At the r2SCAN+DMFT at 600 K with a fixed double counting level, Be2Fe [Fd-3m] (double counting: fixed, bands: r2scan, kelvin: 600) shows a magnetic ions' share of the states at the poorer edge of the gap by DMFT, taken as 0 if there is no gap or a wide band sets it of 0.00 % and an electronic heat capacity coefficient by DMFT of 18.6 mJ/(mol K²). In the lab, Be2Fe (P63/mmc) shows a Sommerfeld coefficient of 4.32 mJ/(mol K²).
According to r²SCAN, Ge6La11Ni4 [C2/m] has an energy above hull of 0.0 meV/atom, a cohesive energy of 4.80 eV/atom, a states at Fermi level of 0.52 per eV per atom, an unenhanced Sommerfeld coefficient of 25.6 mJ/(mol K²) and a density of 6.58 g/cm³.
At the r2SCAN+rVV10 level, glassy C–H (85 at.% C and 15 at.% H, 2.180 g/cm3) (remark: a learned potential made the glass) shows a vibrational entropy at 300 K of 0.619 k_B per atom and a zero-point energy of 188 meV/atom.
According to r²SCAN, BaIn4Pd2 [Pnma] has an energy above hull of 2 meV/atom, a cohesive energy of 3.45 eV/atom, a states at Fermi level of 0.36 per eV per atom, an unenhanced Sommerfeld coefficient of 5.88 mJ/(mol K²) and a density of 7.82 g/cm³.
At the r²SCAN level, glassy B37Si8Ta5W50 (remark: a learned potential made the glass) shows a vibrational entropy at 300 K of 2.98 k_B per atom and a zero-point energy of 58.0 meV/atom.
At the PET-MAD, harmonic, at constant volume, on a structure that the potential relaxed and DFT didn't level, Bi2GeSe5 [P21/c] shows a harmonic heat capacity at 298 K by a learned potential of 192.8 J/(mol K).
According to r2SCAN+rVV10, Ba2Bi2Zn [Ibam] has a vibrational entropy (50 K) of 55.0 J/(mol K), a vibrational entropy (100 K) of 121.5 J/(mol K), a vibrational entropy (200 K) of 202.0 J/(mol K), a vibrational entropy (298 K) of 251.0 J/(mol K), a vibrational entropy (600 K) of 337.5 J/(mol K) and a vibrational entropy (1000 K) of 401.0 J/(mol K).
At the r²SCAN level, As3Cu4La [P4/mmm] shows an energy above hull of 42 meV/atom, a cohesive energy of 3.98 eV/atom, a states at Fermi level of 0.35 per eV per atom, an unenhanced Sommerfeld coefficient of 6.56 mJ/(mol K²) and a density of 7.36 g/cm³.
According to r2SCAN+rVV10, quasi-harmonic to first order, at constant pressure, with the electrons' part, if any, Cs2SSe2Sn [C2/m] has a heat capacity at constant pressure at 300 K by r2SCAN of 148.2 J/(mol K).
According to r2SCAN+rVV10, amorphous Sn58Zn23In19 oxide (remark: a learned potential made the glass) has a vibrational entropy at 300 K of 2.51 k_B per atom and a zero-point energy of 65.3 meV/atom.
According to PBEsol+DMFT, B3Ru2 [P63/mmc] has an electronic heat capacity coefficient γ of 2.465 mJ/(mol K²).
According to r²SCAN, Ti2CuN [Cmcm] has an energy above hull of 5 meV/atom, a cohesive energy of 5.61 eV/atom, a states at Fermi level of 0.45 per eV per atom, an unenhanced Sommerfeld coefficient of 4.24 mJ/(mol K²) and a density of 5.99 g/cm³.
At the r2SCAN+U level, FeIn2O4 [I41/amd] shows an isochoric heat capacity (50 K) of 23.8 J/(mol K), an isochoric heat capacity (100 K) of 59.5 J/(mol K), an isochoric heat capacity (200 K) of 114.8 J/(mol K), an isochoric heat capacity (298 K) of 140.7 J/(mol K), an isochoric heat capacity (600 K) of 165.2 J/(mol K) and an isochoric heat capacity (1000 K) of 170.8 J/(mol K).
At the r²SCAN level, Co7Hf [P4/mmm] shows an energy above hull of 126 meV/atom, a cohesive energy of 4.93 eV/atom, a states at Fermi level of 0.58 per eV per atom, an unenhanced Sommerfeld coefficient of 10.88 mJ/(mol K²), a density of 10.33 g/cm³ and a formation energy with spin-orbit coupling of -0.005 eV/atom.
According to r²SCAN, L12 Pt3Ti has an isochoric heat capacity (50 K) of 35.6 J/(mol K), an isochoric heat capacity (100 K) of 71.6 J/(mol K), an isochoric heat capacity (200 K) of 91.2 J/(mol K), an isochoric heat capacity (298 K) of 95.6 J/(mol K), an isochoric heat capacity (600 K) of 98.8 J/(mol K) and an isochoric heat capacity (1000 K) of 99.6 J/(mol K).
According to r²SCAN, BaO5PdSm2 [P4/mbm] has an isochoric heat capacity (50 K) of 44.1 J/(mol K), an isochoric heat capacity (100 K) of 102.6 J/(mol K), an isochoric heat capacity (200 K) of 162.0 J/(mol K), an isochoric heat capacity (298 K) of 188.1 J/(mol K), an isochoric heat capacity (600 K) of 213.3 J/(mol K) and an isochoric heat capacity (1000 K) of 220.5 J/(mol K).